Calculated properties

IrCoTa [No. 194] / r2SCAN / field gradient Vzz (Ta) 15.0 ×10²¹ V/m² / field gradient's asymmetry (Ta) 0.00 / quadrupole coupling size (Ta) 1148 MHz / highest NQR line (Ta) 246 MHz / field gradient Vzz (Co) 7.20 ×10²¹ V/m² / field gradient's asymmetry (Co) 0.00
SnRh₄Ge₃ [No. 6] / r2SCAN / field gradient Vzz (Sn) -11.1 ×10²¹ V/m² / field gradient's asymmetry (Sn) 0.28
ZnAg₂Br₄ [No. 121] / r2SCAN+rVV10 / field gradient Vzz (Br) 16.4 ×10²¹ V/m² / field gradient's asymmetry (Br) 0.72 / quadrupole coupling size (Br) 123 MHz / highest NQR line (Br) 66.5 MHz
epsilon-V₄Ag₂O₁₁ / r2SCAN / field gradient Vzz (Ag) 6.11 ×10²¹ V/m² / field gradient's asymmetry (Ag) 0.13
V₄Mn₂Ba₃O₁₄F₂ [No. 12] / r2SCAN+U / field gradient Vzz (Mn) -2.96 ×10²¹ V/m² / field gradient's asymmetry (Mn) 0.82 / quadrupole coupling size (Mn) 23.6 MHz / highest NQR line (Mn) 6.43 MHz / field gradient Vzz (F) 2.42 ×10²¹ V/m² / field gradient's asymmetry (F) 0.42
Ga₄Mg₄La₃ [No. 71] / r2SCAN / field gradient Vzz (Mg) -0.57 ×10²¹ V/m² / field gradient's asymmetry (Mg) 0.39 / quadrupole coupling size (Mg) 2.74 MHz / highest NQR line (Mg) 0.799 MHz
Ba6AsP2N [P21/c] / r2SCAN+rVV10 / field gradient Vzz (N) 1.34 ×10²¹ V/m² / field gradient's asymmetry (N) 0.72 / quadrupole coupling size (N) 0.660 MHz / highest NQR line (N) 0.613 MHz
Al₃Au₂RhZr₂Hf [No. 38] / r2SCAN / field gradient Vzz (Hf) -12.1 ×10²¹ V/m² / quadrupole coupling size (Hf) 986 MHz / highest NQR line (Hf) 206 MHz / field gradient Vzz (Zr) -5.37 ×10²¹ V/m² / field gradient's asymmetry (Zr) 0.70
Hf₃PaLi₄S₈ [No. 166] / r2SCAN / field gradient Vzz (Hf) 5.08 ×10²¹ V/m² / field gradient's asymmetry (Hf) 0.72 / quadrupole coupling size (Hf) 414 MHz / highest NQR line (Hf) 83.8 MHz